With r2SCAN+U shifted to the HSE06 gap, we obtain for NiBiSr2O6 [I4/m] a zero-frequency electronic refractive index of 2.66, an electronic part of the relative permittivity (εel) of 7.07, an index of refraction n for 589 nm light of 3.25, a birefringence Δn at long wavelengths of 0.092, a birefringence value (Δn) at λ = 589 nm of 1.034 and an optical absorption edge at 1 μm⁻¹ (direct transitions only) of 1.79 eV.
With DFT (r2SCAN), we obtain for RbAsO2 [Pbcm] a hydrostatic pressure coefficient of the energy gap of -50.9 meV/GPa, a calculated volume deformation potential of the band gap aV of 0.93 eV, a calculated direct-gap volume deformation potential aV of 0.83 eV and a bulk modulus B of 18.2 GPa.
With DFT (r2SCAN), we obtain for Zr3PdSb7 [Pnma] a total DOS at the Fermi energy calculated with SOC of 0.29 per eV per atom.
With hybrid DFT (HSE06), we obtain for Li2Eu2Te2HF [P-4m2] (1 + 1 superlattice) a calculated band gap of 1.86 eV.
With DFT (r2SCAN), we obtain for KSbP2S6 [P21] an electron effective mass for density of states calculations of 4.5 m_0, a Nc at 300 K of 2.4e+20 cm⁻³, a CB1–CB2 separation of 0.15 eV, a mh* of 2.1 m_0, a density of states effective mass of holes of 1.8 m_0 and a VB effective density of states at 300 K of 6.3e+19 cm⁻³.
Calculations on MgHg2Te3 [Cmc21] with HSE06 with spin–orbit coupling yield a 600 K conductivity-to-relaxation-time ratio (undoped) of 0.00092 ×10¹⁸ per Ω m s and a 900 K conductivity-to-relaxation-time ratio (undoped) of 0.025 ×10¹⁸ per Ω m s.
Calculations on TaCuRb2S4 [Fddd] (at 300 K) with r2SCAN+rVV10 yield a κL along a of 1.7 W m-1 K-1, a κL along b of 0.68 W m-1 K-1 and a phonon thermal conductivity parallel to c of 0.45 W m-1 K-1.
Calculations on TlPbTa3O10TeF2 [P212121] (temperature: 300) with DFT (r2SCAN) yield a κL along c at 300 K (r2SCAN-BTE) of 0.70 W m-1 K-1.
With DFT (r2SCAN), we obtain for L12 Co3Nb [Pm-3m] a frequency of the lowest Γ-point optical mode (negative values denote imaginary frequencies) of 197.0 1/cm.
With r2SCAN+D3(BJ), we obtain for Zr3S2Se4 [R3] (-1% uniaxial strain along [0001]) a mean atomic volume of 24.4 A^3/atom.
Calculations on a Ga substitutional on Si (Ga_Si) (site 1 of 2) in Ge3Si2C [P3m1] (1 in 18) with r2SCAN+D3(BJ) yield a N(E) within ~0.4 eV of EF of 0.069 states/eV per atom.
Calculations on Pt2LaB [P6222] with DFT (r2SCAN) yield a maximum phonon energy of 78 meV.